- ordered In₀.₂₅Ga₀.₇₅N (space group P3m1): r2SCAN EFG tensor eigenvalue Vzz for In 3.33 ×10²¹ V/m², η of the EFG at In 0.00, magnitude of e²qQ/h at the In site 62.1 MHz, highest ν_NQR(In) 10.3 MHz
- Mg2Pt3O8 (space group C2/m), electrons: r²SCAN with spin–orbit coupling (PF/τ)_max (300 K) 26 ×10¹⁰ W/(m K² s), (PF/τ)_max (600 K) 41 ×10¹⁰ W/(m K² s), (PF/τ)_max (900 K) 43 ×10¹⁰ W/(m K² s)
- Nb2WVC4 (space group P3m1): LDA V/N 10 Å³ per atom
- Hf₂Pd₉Sn (space group P4/mmm): r2SCAN unscreened free-electron (Drude) plasma energy 2.30 eV, minimum Drude plasma frequency over polarization directions 1.45 eV, absorptance averaged over the solar spectrum in the opaque limit 42 %, daylight transmission at 10 nm thickness 12 %, hyperbolic bandwidth 0.00 eV, average interband ε₂ between 800 and 2500 nm 25